compound & symmetry & system & theory & result \\
\hline
Co1 Ni1 P2 Sr1 & I-4m2, tetragonal & - & r2SCAN meta-GGA & nearest-neighbour Co–P distance 2.23 Å; nearest-neighbour Ni–P distance 2.23 Å; nearest-neighbour Sr–P distance 3.19 Å \\
Ni1 Pt2 Si3 & R3m, rhombohedral & (11-20) in-plane biaxial strain of -3%, no out-of-plane cell relaxation & r2SCAN meta-GGA & DOS within ~0.2 eV of E_F 0.367 states/eV per atom; elastic strain energy 34.60 meV per atom; mean in-plane stress σ_∥ (positive = tensile) -13.03 GPa \\
B1 Fe5 Si2 & I4/mcm, tetragonal & - & r2SCAN meta-GGA & volume scaling exponent of the magnetic moment 1.21; incompressibility K 187 GPa \\
CaZn2 & Imma & - & r2SCAN meta-GGA & bulk resistivity at room temperature 21.0 μΩ cm \\
CaCu3O4 & Cmmm & - & optB88-vdW & DOS within ~0.2 eV of E_F 0.297 states/eV per atom; spin polarization near the Fermi level -0.46 %; maximum spin magnetic moment on a single atom 0.214 μB \\
Ba1 Pt1 Sr1 & P3m1, trigonal & - & r2SCAN+rVV10 & plasma frequency 2.40 eV; square root of the mean-square Fermi velocity 4.93 ×10⁵ m/s; figure of merit ρ_0λ 43.5 ×10⁻¹⁶ Ω m²; ω_p,min 2.37 eV; ħω_p (max) 2.46 eV; ρλ product along the best axis 41.8 ×10⁻¹⁶ Ω m² \\
Y2BC & C2/m & - & vdW-DF3-opt2 & enthalpy of formation -0.49 eV per atom \\
VCoGe & P4/nmm & - & PET-OMat-S (machine-learned potential) & C44 38.92 GPa; Poisson's ratio (Voigt–Reuss–Hill average) 0.325; longitudinal acoustic velocity (polycrystalline average) 5.484 km/s; S-wave velocity of the polycrystalline material 2.792 km/s; elastic Debye temperature θ_D 380.3 K \\
α-Gd2NCl3 & - & temp. 300 K & r2SCAN meta-GGA & frequency at 50% cumulative lattice thermal conductivity 51 cm-1; frequency at 90% cumulative lattice thermal conductivity 422 cm-1 \\
MnSO4·H2O & C2/c & - & r2SCAN+U & Bader partial charge averaged over Mn sites 1.63 e; Bader partial charge averaged over H sites 0.65 e; Bader partial charge averaged over S sites 4.10 e; Bader partial charge averaged over O sites -1.41 e \\
CsZnPO4 & Pnma & - & r2SCAN meta-GGA & energy above hull (E_hull) 15 meV per atom; E_coh 4.72 eV per atom; ρ 4.12 g/cm³ \\
Zr13Zn2 & P-1 & - & r2SCAN meta-GGA & density of electronic states at ε_F 0.84 per eV per atom \\